TlScSb2O8 (space group Cmmm); r²SCAN; V/N: 13 Å³ per atom
LiTl₂SbS₄ (space group I4̄, tetragonal); r2SCAN+rVV10; Sb–S nearest-neighbor distance: 2.35 Å; Li–S nearest-neighbor distance: 2.41 Å; Tl–S nearest-neighbor distance: 3.11 Å
C₁₄H₃₂B₂CoO₁₈ (space group P1̄, triclinic); r2SCAN+rVV10; magnetisation μ0M: 0.062 T
YAgSn2Se4 (space group P2/m), (001) surface, ending in half a plane of Sn over 2 Se, from the bulk band edges; r2SCAN+rVV10; E_vac − E_VBM: 3.9 eV
intermetallic Ti₂Co₂Sn (space group Cmmm, orthorhombic); r²SCAN; per-atom electron population of the occupied Ti(3d) states: 2.9; occupied Ti 3d band center relative to the Fermi level: -2.06 eV; per-atom electron population of the occupied Co(3d) states: 7.9; occupied Co 3d band center relative to the Fermi level: -2.17 eV; per-atom electron population of the occupied Sn(5s) states: 1.5; occupied Sn 5s band center relative to the Fermi level: -7.90 eV
HfSnO₄ (hafnium tin oxide) (space group I4̄m2, tetragonal), inner-shell 1s electrons of O atoms; HSE06; binding energy relative to the valence band maximum: 526.43 eV
Ba₂RhN₂ (barium rhodium nitride) (space group I4/mmm, tetragonal); r²SCAN; V/N: 22 Å³ per atom
W4Rh5Zn (space group P4/mmm), (110) surface, 7.8 Å film; HISS; calculated Eg: 0.0 eV